DFT results

When Li5TiP3 (C2/c) is calculated with r2SCAN shifted to the HSE06 gap, the refractive index (589 nm, 3° from c) is 3.57, the refractive index (589 nm, nearly ⊥ bc plane) is 3.64 and the refractive index along the b axis at 589 nm is 3.72. We ran r2SCAN shifted to the HSE06 gap on RhOF (P21) and found that its refractive index (589 nm, 33° from c) is 2.39, its principal refractive index at 589 nm (30° from a) is 3.54 and its refractive index along the b axis at 589 nm is 2.83. We ran r2SCAN shifted to the HSE06 gap on Ba4O3F2 (C2/m, #12) and found that its refractive index (589 nm, nearly ⊥ bc plane) is 1.76, its refractive index (589 nm, 7° from c) is 1.76 and its refractive index along the b axis at 589 nm is 1.77. When C21H14ClNO (P-1, #2) is calculated with r2SCAN+rVV10 shifted to the HSE06 gap, the refractive index at 589 nm for light polarized at 16° to b is 1.69, the principal refractive index at 589 nm (26° from a) is 1.97 and the refractive index (589 nm, 15° from c) is 2.27. When Tl2Co(H2P2O7)2·2H2O (P-1, #2) is calculated with r2SCAN+U shifted to the HSE06 gap, the principal refractive index at 589 nm (38° from a) is 1.64, the refractive index at 589 nm for light polarized at 29° to b is 1.64 and the refractive index (589 nm, 24° from c) is 1.68. We ran r2SCAN+rVV10 shifted to the HSE06 gap on strontium selenide (Sr2Se3) (C2/c, #15) and found that its refractive index (589 nm, 21° from c) is 2.35, its refractive index along the b axis at 589 nm is 2.39 and its principal refractive index at 589 nm (54° from a) is 4.14. We ran r2SCAN shifted to the HSE06 gap on Sn2P5O15 (Pc, #7) and found that its RI at 589 nm (close to the ab-plane normal) is 1.67, its refractive index along the b axis at 589 nm is 1.71 and its principal refractive index at 589 nm (7° from a) is 1.77. When SbAsS3 (Pnma, #62) is calculated with r2SCAN+rVV10 shifted to the HSE06 gap, the n_a(589 nm) is 4.77, the refractive index along the b axis at 589 nm is 4.50 and the refractive index n_c at 589 nm is 3.60. When C11H15FN2O5 (C2, #5) is calculated with r2SCAN+rVV10 shifted to the HSE06 gap, the refractive index (589 nm, 48° from c) is 1.57, the refractive index along the b axis at 589 nm is 1.63 and the principal refractive index at 589 nm (11° from a) is 1.74. When MnSn2S3 (Pnma) is calculated with r2SCAN+rVV10 shifted to the HSE06 gap, the n_a(589 nm) is 4.02, the refractive index along the b axis at 589 nm is 4.04 and the refractive index n_c at 589 nm is 3.38. When Na2UCl6 (P42/mnm) is calculated with r2SCAN+U shifted to the HSE06 gap, the n_⊥c (λ = 589 nm) is 1.70 and the refractive index n_c at 589 nm is 1.72. When K2CeSbSe4 (P2/m, #10) is calculated with r2SCAN+rVV10 shifted to the HSE06 gap, the refractive index n for 589 nm light polarised normal to (001) is 2.45, the n_a(589 nm) is 2.73 and the refractive index along the b axis at 589 nm is 2.80. We ran r2SCAN shifted to the HSE06 gap on lithium calcium indium germanide (LiCa2InGe2) (Pnma, #62) and found that its n_a(589 nm) is 5.65, its refractive index along the b axis at 589 nm is 5.27 and its refractive index n_c at 589 nm is 4.67. We ran r2SCAN+rVV10 shifted to the HSE06 gap on lithium thallium protactinium telluride (LiTl2PaTe4) (P2/m, #10) and found that its principal refractive index at 589 nm (46° from a) is 3.60, its refractive index along the b axis at 589 nm is 3.86 and its refractive index (589 nm, 28° from c) is 4.14. We ran r2SCAN+rVV10 shifted to the HSE06 gap on KLiSbCl6 (P-31c, #163) and found that its n_⊥c (λ = 589 nm) is 1.91 and its refractive index n_c at 589 nm is 1.86. We ran r2SCAN shifted to the HSE06 gap + spin-orbit coupling on NaBiSnS3 (P21/m) and found that its principal refractive index at 589 nm (4° from a) is 3.41, its RI at 589 nm (close to the ab-plane normal) is 3.60 and its refractive index along the b axis at 589 nm is 3.86. When CsAc(HF2)2F2 (C2/c) is calculated with r2SCAN shifted to the HSE06 gap, the refractive index (589 nm, nearly ⊥ bc plane) is 1.49, the refractive index along the b axis at 589 nm is 1.52 and the refractive index (589 nm, 7° from c) is 1.53. When ordered W0.25Mo0.75Se2 (P-6m2, #187) is calculated with r2SCAN shifted to the HSE06 gap + spin-orbit coupling, the n_⊥c (λ = 589 nm) is 4.77 and the refractive index n_c at 589 nm is 3.38. When KH2At (P2_1/m, #11) is calculated with r2SCAN+rVV10 shifted to the HSE06 gap, the RI at 589 nm (close to the ab-plane normal) is 1.71, the principal refractive index at 589 nm (9° from a) is 1.75 and the refractive index along the b axis at 589 nm is 1.76. We ran r2SCAN shifted to the HSE06 gap on NaPt(SO4)2 (C2/m, #12) and found that its refractive index (589 nm, 35° from c) is 1.83, its refractive index along the b axis at 589 nm is 1.89 and its principal refractive index at 589 nm (38° from a) is 1.90. When potassium indium tantalum chloride (KIn2TaCl8) (P-1, #2) is calculated with r2SCAN+rVV10 shifted to the HSE06 gap, the principal refractive index at 589 nm (55° from a) is 1.45, the refractive index at 589 nm for light polarized at 35° to b is 2.09 and the principal refractive index at 589 nm (43° from a) is 2.10. When Cd2Br3F (C2/m, #12) is calculated with r2SCAN+rVV10 shifted to the HSE06 gap, the RI at 589 nm (close to the ab-plane normal) is 1.87, the principal refractive index at 589 nm (9° from a) is 1.89 and the refractive index along the b axis at 589 nm is 1.89. We ran r2SCAN shifted to the HSE06 gap on Sr2TcO3N (Cmcm, #63) and found that its n_a(589 nm) is 2.24, its refractive index along the b axis at 589 nm is 3.25 and its refractive index n_c at 589 nm is 0.73. We ran r2SCAN shifted to the HSE06 gap on CsDy(SO4)2 (P-3, #147) and found that its n_⊥c (λ = 589 nm) is 1.56 and its refractive index n_c at 589 nm is 1.57. When C11H15N3O5 (P-1, #2) is calculated with r2SCAN+rVV10 shifted to the HSE06 gap, the refractive index at 589 nm for light polarized at 27° to b is 1.54, the principal refractive index at 589 nm (48° from a) is 1.75 and the principal refractive index at 589 nm (52° from a) is 1.79. When Tl2CeBr6 (R-3) is calculated with r2SCAN+rVV10 shifted to the HSE06 gap, the n_⊥c (λ = 589 nm) is 2.31 and the refractive index n_c at 589 nm is 2.22. When cesium zinc vanadium sulfide (Cs2ZnVS4) (Fddd, #70) is calculated with r2SCAN+rVV10 shifted to the HSE06 gap, the n_a(589 nm) is 2.33, the refractive index along the b axis at 589 nm is 2.11 and the refractive index n_c at 589 nm is 2.13. We ran r2SCAN shifted to the HSE06 gap on KMoO2(AsO4) (Pnma, #62) and found that its n_a(589 nm) is 2.05, its refractive index along the b axis at 589 nm is 1.92 and its refractive index n_c at 589 nm is 1.94. When KTcF8 (P4/nmm) is calculated with r2SCAN shifted to the HSE06 gap, the n_⊥c (λ = 589 nm) is 1.92 and the refractive index n_c at 589 nm is 1.87. We ran r2SCAN+U shifted to the HSE06 gap on cesium chromium vanadium oxide (CsCrV2O7) (P2/c, #13) and found that its refractive index (589 nm, 48° from c) is 2.11, its principal refractive index at 589 nm (37° from a) is 2.20 and its refractive index along the b axis at 589 nm is 2.31. We ran r2SCAN+rVV10 shifted to the HSE06 gap on CuGaF6 (C2/m) and found that its refractive index along the b axis at 589 nm is 1.63, its refractive index (589 nm, 37° from c) is 1.71 and its principal refractive index at 589 nm (51° from a) is 1.80. When the K-Bi compound KBi (P2_1/c, #14) is calculated with r2SCAN+rVV10 shifted to the HSE06 gap, the principal refractive index at 589 nm (27° from a) is 2.90, the refractive index (589 nm, 51° from c) is 3.54 and the refractive index along the b axis at 589 nm is 3.87.